Simulation summary

With MACE-MPA-0 (machine-learned potential), we obtain for Ba₃Al₂Si₂ in Immm, no. 71 a unit cell volume of 438.8 Å³ and a number of atoms in the cell of 14.
Calculations on Ti₃WCu₄ in I4mm, no. 107 with EAM (force field) yield a unit cell volume of 235.2 Å³ and a number of atoms in the cell of 16.